{"compound": "zinc molybdate", "space_group": "C2/m", "method": "r2SCAN meta-GGA", "mean Bader basin volume (Zn) [Å³]": 8.8, "mean Bader basin volume (Mo) [Å³]": 10.9, "mean Bader basin volume (O) [Å³]": 15.1}
{"compound": "tetragonal Ca4As2O(001) covered by hexagonal NbN(10-10)", "method": "r²SCAN+rVV10", "shortest distance across [Å]": 2.62, "interface dipole [eV]": 2.06}
{"compound": "Cd2LuPt", "space_group": "Cmcm", "system": "on the lattice of Cd2LaPt", "method": "HSE06 hybrid DFT", "density of states within about 0.2 eV of the Fermi level [states/eV per atom]": 0.387}
{"compound": "RbK2GdCr2O8", "space_group": "C2", "method": "r²SCAN+U", "field gradient Vzz (Rb) [×10²¹ V/m²]": -3.01, "field gradient's asymmetry (Rb)": 0.05, "quadrupole coupling size (Rb) [MHz]": 9.70, "highest NQR line (Rb) [MHz]": 4.85, "field gradient Vzz (K) [×10²¹ V/m²]": 0.43, "field gradient's asymmetry (K)": 0.90}